{"formula": "monoclinic Nb8GaC4", "sg": "C2/m, monoclinic", "xc": "r2SCAN meta-GGA", "phonon-limited resistivity at 300 K along the best direction in r2SCAN [μΩ cm]": 52.85}